HSE06 predicts that PbInClF2 (space group P2_1/m) has a calculated lowest direct bandgap of 3.44 eV, a calculated band gap with SOC of 2.92 eV and a calculated spin-orbit-corrected direct band-gap energy of 3.15 eV.
r²SCAN+U gives MnNb3O8 (space group Cm) a net magnetization of 0.08 μB per atom.
r²SCAN with HSE06 band edges gives a magnesium vacancy defect (Vac(Mg)) in olivine-type Mg2GeS4 (4c site (0.23, 0.25, 0.5), most favorable growth conditions for this defect) (remark: further charges may be stable) a defect formation energy at the valence band maximum (q = +2) of 0.80 eV, a defect formation energy at the valence band maximum (q = 0) of 2.23 eV, a defect formation energy at the valence band maximum (q = -1) of 3.50 eV and a defect formation energy at the valence band maximum (q = -2) of 4.84 eV.
r2SCAN predicts that RuCuSn4 (space group I4/mcm) has a CIELAB lightness of 79, a CIELAB a* of -1, a color parameter b* of -1 and a chroma C* of 1.
r2SCAN gives Ba2SrGa (space group P4/mmm) an atomisation energy per atom of 2.40 eV per atom and a theoretical density of 3.81 g/cm^3.
r2SCAN gives the random-alloy phase of Mo0.375In0.625N (space group P6_3mc) (remark: The cell didn't keep the structure that is given, since its atoms moved up to 1.7 Å from their sites and it was strained by 5%, so its values are those of a distorted form) an average In–N bond length of 2.32 angstrom and an average Mo–N bond length of 2.03 angstrom.
HSE06 gives diffusion of the Al(Si)-Vac(Si) complex in 4H-SiC (q=-1, unpaired electrons: 2) a migration barrier within the (0 0 1) plane of 5.40 eV and a highest transition state energy for dopant hopping of 4.36 eV.
PBEsol gives Mg5InZn (space group P4/mmm) an atomic volume of 22.0 Å3/atom.
r²SCAN+rVV10 gives AcPtI (space group P-3m1) a stiffness coefficient c11 of 61.9 GPa, a stiffness coefficient c12 of 37.8 GPa, a stiffness coefficient c13 of 15.5 GPa, a stiffness coefficient c33 of 31.7 GPa, a stiffness coefficient c44 of 9.5 GPa and a stiffness coefficient c14 of 4.8 GPa.
HSE06 predicts that an osmium dopant on a silicon site (Os(Si)) in SiO2 glass (site average) (remark: this method failed its lab check; a learned potential made the glass; HSE06 spreads holes too much in silica) has a (2+/+) CTL above the VBM of 0.61 eV, a (2+/+) CTL below the CBM of 6.88 eV, a (+/0) CTL above the VBM of 2.73 eV, a (+/0) CTL below the CBM of 4.76 eV, a (0/−) CTL above the VBM of 4.50 eV and a (0/−) CTL below the CBM of 3.00 eV.
r²SCAN+rVV10 gives Rh(111) deposited on Ta2C(01−11) (anti-CdI2 structure) an interfacial spacing d of 2.08 angstrom.
r2SCAN gives Y5Pd2Al (space group I4/mcm) a D(EF) of 0.94 per eV per atom.
PET-MAD-S 1.6+D3(BJ) (machine-learned potential) predicts that AsSeCl (space group C2/m) (under 1 GPa pressure) has a lowest q = 0 optical phonon frequency ν_opt (minus sign if imaginary) of 60.44 1/cm.
r²SCAN with HSE06 band edges gives interstitial N in Ca3AlN3 (space group P21/c) (in the growth that favours it most) (remark: further charges may be stable) a defect formation energy at the valence band maximum (q = +1) of 1.47 eV, a defect formation energy at the valence band maximum (q = 0) of 2.54 eV, a defect formation energy at the valence band maximum (q = -1) of 3.90 eV and a defect formation energy at the valence band maximum (q = -3) of 9.77 eV.
r2SCAN predicts that Pt2Ag5Au5 (space group Pmma) (2:2 superlattice) has an atomic volume of 17.0 Å3/atom.
r2SCAN predicts that BiMoO4F (space group P2_1/c) has a hole effective mass at 8 degrees from the direction perpendicular to the bc plane of 1.5 m₀, a hole effective mass at 8° from the c axis of 2.2 m₀ and a hole effective mass along the b axis of 11 m₀.
r2SCAN predicts that Mn11Pd21 (space group P4/mmm) has a bulk modulus K of 152 GPa.
r²SCAN+rVV10 gives Ag2ICl2 (space group Immm) a ΔHf of -0.51 eV per atom.
r2SCAN gives Zr3Cu (space group Cmcm) a bare intraband plasma frequency ħω_p of 2.65 eV, a lowest bare plasma energy over all polarisations of 2.36 eV, a lowest plasmon excitation energy of 15.37 eV, a localized surface plasmon resonance quality factor −ε1/ε2 at 633 nm of 0.18, a solar-weighted absorptance of an optically thick sample of 37 % and a T_vis of a 10 nm film of 19 %.
PBEsol predicts that ordered Ba0.5Sr0.5ScTe3 (space group Cm) (remark: doubtful) has a static dielectric constant κ of 19.5.
r²SCAN+rVV10 predicts that ordered Ta0.5Nb0.5S2 (space group P-6m2) has a ⟨V_Bader⟩(Ta) of 12.6 Å3, a ⟨V_Bader⟩(Nb) of 12.6 Å3 and a ⟨V_Bader⟩(S) of 23.4 Å3.
rVV10 gives RhInBr6 (space group C2) a lowest q = 0 optical phonon frequency ν_opt (minus sign if imaginary) of 53.75 1/cm.
r²SCAN+U predicts that SrCoF5 (space group C2/c) has a nearest-neighbour Co–F distance of 1.82 angstrom and a nearest-neighbour Sr–F distance of 2.42 angstrom.
HSE06 with spin–orbit coupling predicts that n-type carriers in hexagonal WSi2 (space group P6_222) has a Seebeck coefficient at 300 K and a carrier concentration of 1e+18 cm⁻³ of -480 uV/K, a Seebeck coefficient at 300 K and a carrier concentration of 1e+19 cm⁻³ of -286 uV/K, a Seebeck coefficient at 300 K and a carrier concentration of 1e+20 cm⁻³ of -137 uV/K and a Seebeck coefficient at 300 K and a carrier concentration of 1e+21 cm⁻³ of -71 uV/K.
r2SCAN gives Ba4(CN2)N2 (space group Pnma) a ΔE_hull of 0.0 meV per atom, an atomisation energy per atom of 4.65 eV per atom and a theoretical density of 5.18 g/cm^3.
r2SCAN predicts that Ca3Zn9Al2 (space group Immm) has a Ca 3d PDOS at EF (states/eV/Ca atom) of 0.56, a Zn 3d PDOS at EF (states/eV/Zn atom) of 0.008 and an Al 3p PDOS at EF (states/eV/Al atom) of 0.36.
r2SCAN predicts that Ba2Nd2Cu2Ti2O11 (space group P4/mmm) has an electron effective mass for density of states calculations of 2.1 m₀, a conduction band effective density of states Nc at 300 K of 7.6e+19 cm⁻³, a CB1–CB2 separation within the CBM spin channel of 0.00 eV, a hole effective mass mp* of 0.59 m₀, a density-of-states mass md* for holes of 2.7 m₀ and a valence band effective density of states Nv at 300 K of 1.1e+20 cm⁻³.
r2SCAN predicts that the (11-28) surface of Ru2B3 (space group P63/mmc) has a work function φ of 4.54 eV.
r²SCAN+rVV10 shifted to the HSE06 gap gives AlPSe4 (space group P222) a calculated absorption onset relative to the band gap of 0.23 eV, an energy at which direct absorption first reaches 10 per micrometre of 3.23 eV, a coefficient of direct absorption for 589 nm light of 0.00 per μm and a theoretical maximum power conversion efficiency of a 0.5 μm thick solar cell from direct absorption of 7.7 %.
r²SCAN with spin–orbit coupling gives MnNiPdAl (space group I-4m2) a m_orb(Ni) for M ∥ c of 0.039 μ_B, a m_orb(Pd) for M ∥ c of 0.021 μ_B and a m_orb(Ni) for M ∥ a of 0.028 μ_B.
r²SCAN+rVV10 gives the (112) surface of AgMgGaTe3 (space group Cm) a specific surface energy of 0.42 J/m2.
HSE06 gives lithium in an interstitial position (Li(i)) in Al3NO3 glass (site average) (remark: this method failed its lab check in oxides; a learned potential made the glass; often metastable; the carrier often lies away from the defect) a (+/0) CTL above the VBM of 4.55 eV and a (+/0) CTL below the CBM of 0.02 eV.